Computed values

monoclinic magnesium silver indium telluride MgAgInTe₃ [Cm, no. 8] by r²SCAN -> volume of the unit cell 408.6 Å³, number of formula units Z 2
monoclinic copper indium gallium oxide Cu₃In₂GaO₆ [C2/m, no. 12] by GGA-PBEsol -> volume of the unit cell 303.2 Å³, number of formula units Z 2
orthorhombic intermetallic Sr₅NiPd₂Zn₂ [Pnma, no. 62] by r²SCAN -> unit cell volume (Z = 4) 1143 Å³, volume per atom 28.57 Å³
trigonal BeGeSb₂ [P3m1, no. 156] by GGA-PBEsol -> unit cell volume (4 atoms) 100.0 Å³